DFT results

C4H10Br2CuN10 (space group P-1, No. 2) by DFT-r2SCAN → total spin moment 1.00 μB per formula unit
Tl2ZnSnS4 (space group I-42m, No. 121) by r2SCAN+rVV10 → total spin moment 0.00 μB per formula unit